DFT results

When Mg2PdAl6 [P-3m1] is calculated with r2SCAN, the shear modulus is 21.2 GPa, the Young's modulus is 58.7 GPa, the Poisson ratio is 0.38, the density is 3.28 g/cm³, the hydrostatic bulk modulus is 82.1 GPa and the universal anisotropy index is 3.6.
We ran PET-MAD-S 1.6 (machine-learned potential) on Na<sub>2</sub>Mg<sub>2</sub>AsSb [P4mm, No. 99] and found that its lowest optical phonon at the zone centre (negative if imaginary) is 78.31 cm⁻¹.
We ran r2SCAN+rVV10 with HSE06 band edges on I4/mcm Ni2B(101) on P-3m1 BaMg2As2(0001) (remark: this method failed a lab check: a barrier's change between two metals on one substrate) and found that its electron barrier is 0.58 eV and its hole barrier is 0.99 eV.
We ran r2SCAN on Sc<sub>3</sub>SnS<sub>6</sub> [R-3, No. 148] and found that its electron mass (in the ab plane) is 0.95 m_e and its electron mass (along c) is 0.58 m_e.
When CaPaMo<sub>2</sub>O<sub>8</sub> [I-4, No. 82] is calculated with r2SCAN+U shifted to the HSE06 gap, the refractive index at 589 nm (across c) is 3.03 and the refractive index at 589 nm (along c) is 3.13.
We ran r2SCAN on GeF3 [R-3] and found that its mean longitudinal polar phonon is 47 meV.
We ran r2SCAN on CsAg<sub>2</sub>Br<sub>3</sub> [Immm, No. 71] (using the CsAg<sub>2</sub>Cl<sub>3</sub> cell parameters) and found that its calculated smallest direct gap is 2.662 eV.
We ran r2SCAN with HSE06 band edges on a S-on-Tl antisite (S<sub>Tl</sub>) in TlTaS<sub>3</sub> [Pnma, No. 62] (remark: further charges may be stable) and found that its unpaired electrons (charge +3) is 0.00, its unpaired electrons (charge +2) is 1 and its unpaired electrons (charge +1) is 0.00.
When Ba<sub>2</sub>Cu<sub>6</sub>P<sub>3</sub> [P-62m, No. 189] is calculated with r2SCAN, the wavelength (dip in reflectance) is 520 nm and the reflectance (dip in reflectance) is 39 %.
When Co<sub>55</sub>Fe<sub>24</sub>B<sub>21</sub> glass is calculated with r2SCAN (remark: a learned potential made the glass), the density is 8.03 g/cm³.
We ran r2SCAN on CaNi<sub>2</sub>Sb [R-3m, No. 166] and found that its bulk modulus is 74 GPa.
We ran LDA on CdPbSSe [P3m1, No. 156] (remark: without LO-TO splitting) and found that its highest zone-center phonon is 289 cm⁻¹.
When Cu3TaO4 [P-62m] is calculated with r2SCAN, the magnetic moment is 0.00 μB per atom.
We ran r2SCAN on Y6Al2O [Fm-3m] and found that its mean on site force constant (Y) is 85 N/m, its mean on site force constant (Al) is 56 N/m and its mean on site force constant (O) is 102 N/m.
We ran r2SCAN on ordered Ti<sub>3</sub>Ga<sub>0.75</sub>Al<sub>0.25</sub> [P4/mmm, No. 123] and found that its resistivity times mean free path along worst axis is 17.0 ×10⁻¹⁶ Ω m².
When BiCuZrS<sub>4</sub> [Imma, No. 74] is calculated with r2SCAN + SOC (remark: The undoped crystal's own electrons and holes change the coefficient by 10 μV/K or more up to 10¹⁹ per cm³ at 600 K and up to 10²⁰ at 900 K, and the second set's often at heavier doping and lower temperature too. Those values, of which some even have their sign reversed, hang on the gap, and on giving electrons and holes the same relaxation time. r2SCAN usually makes a gap too narrow. HSE06 gives these bands a gap of 0.87 eV), the undoped Seebeck coefficient (300 K) is -142 μV/K, the undoped Seebeck coefficient (600 K) is -87 μV/K and the undoped Seebeck coefficient (900 K) is -108 μV/K.
When Ir7Zn [Fm-3m] is calculated with r2SCAN, the absorption of a small sphere in water (400 to 700 nm) is 9.2 μm²/μm³ and the absorption of a small sphere in water (700 to 1350 nm) is 1.9 μm²/μm³.
When P vacancy in Ga4AsP3 [P-43m] is calculated with DD-RSH-CAM, the transition level above valence band (+3/+1) is 0.12 eV, the transition level below conduction band (+3/+1) is 1.84 eV, the transition level above valence band (+1/-1) is 0.85 eV and the transition level below conduction band (+1/-1) is 1.11 eV.
When Ag<sub>2</sub>NiCr<sub>2</sub>S<sub>6</sub> [C2/m, No. 12] is calculated with r2SCAN, the mean Bader charge (Ag) is 0.41 e, the mean Bader charge (Ni) is 0.78 e, the mean Bader charge (Cr) is 1.40 e and the mean Bader charge (S) is -0.74 e.
We ran r2SCAN+rVV10 on Sr<sub>3</sub>P<sub>4</sub>(010) covered by PtSe<sub>2</sub>(0001) and found that its shortest distance across is 2.41 Å and its interface dipole is 1.76 eV.
We ran r2SCAN shifted to the HSE06 gap on litidionite (KNaCuSi<sub>4</sub>O<sub>10</sub>) and found that its onset of direct absorption at 1 per μm is 5.08 eV, its calculated onset above band gap is 0.57 eV, its onset of direct absorption at 10 per μm is 6.58 eV, its direct absorption at 589 nm is 0.00 per μm and its efficiency of an ideal solar cell 0.5 μm thick by direct absorption is 0.0 %.
We ran r2SCAN+U+rVV10 on Tl2VHCl6 [P21/c] and found that its energy above hull is 29 meV/atom, its density is 4.37 g/cm³ and its formation energy with spin-orbit coupling is -1.140 eV/atom.
We ran r2SCAN + SOC on CaPdP<sub>2</sub>O<sub>7</sub> [Imma, No. 74] (remark: The undoped crystal's own electrons and holes change the coefficient by 10 μV/K or more up to 10¹⁸ per cm³ at 600 K and up to 10¹⁹ at 900 K, and the second set's often at heavier doping and lower temperature too. Those values hang on the gap, and on giving electrons and holes the same relaxation time. r2SCAN usually makes a gap too narrow. HSE06 gives these bands a gap of 2.38 eV) and found that its undoped Seebeck coefficient (600 K) is 572 μV/K and its undoped Seebeck coefficient (900 K) is 430 μV/K.
When YMg2Rh [Cmcm] is calculated with r2SCAN, the absorption of a small sphere in water (400 to 700 nm) is 20 μm²/μm³ and the absorption of a small sphere in water (700 to 1350 nm) is 6.2 μm²/μm³.
We ran HISS on HfAuAg [I4mm] and found that its density of states within about 0.2 eV of the Fermi level is 0.348 states/eV per atom and its mean Fermi velocity is 2.284 10⁵ m/s.
When I<sub>3</sub>SrTl [Cmcm, orthorhombic] is calculated with HSE06, the calculated least direct gap is 4.29 eV, the calculated band gap with spin-orbit coupling is 3.69 eV and the calculated least direct gap with spin-orbit coupling is 3.83 eV.
We ran r2SCAN on Ni5Cu3 [Cmmm] and found that its magnetisation is 0.37 T and its spin polarisation at Fermi level is -55 %.
We ran r2SCAN+U+rVV10 on Mo3SeCl7 [Cm] and found that its electron effective mass is 11.00 electron masses.
When Al<sub>7</sub>As<sub>2</sub>Sb<sub>5</sub> [R3m, No. 160] (under uniaxial strain of -2% in the [11-20] direction) is calculated with HSE06, the lattice constant a is 4.266 Å, the lattice constant c is 73.44 Å, the density is 4.134 g/cm³, the mean distance to the nearest neighbour is 2.567 Å, the shortest distance from As to its first shell of neighbours is 2.469 Å and the longest distance from As to its first shell of neighbours is 2.570 Å.
We ran r2SCAN+U on BaNd<sub>2</sub>CoO<sub>5</sub> [Immm, No. 71] and found that its electrons per atom (filled shells, Ba 5p) is 5.9, its band centre from the valence band top (filled shells, Ba 5p) is -12.35 eV, its electrons per atom (filled shells, Nd 5d) is 1.3, its band centre from the valence band top (filled shells, Nd 5d) is -3.12 eV, its electrons per atom (filled shells, Co 3d) is 7.2 and its band centre from the valence band top (filled shells, Co 3d) is -2.86 eV.
When Li4SrN2 [I41/amd] is calculated with r2SCAN, the electron Frohlich coupling is 0.805, the electron polaron binding is 46 meV, the electron polaron mass is 0.35 m_e and the mean longitudinal polar phonon is 57 meV.
When Cs2CuVCl6 [P-3m1] is calculated with r2SCAN+U+rVV10, the energy above hull is 0.0 meV/atom and the density is 3.78 g/cm³.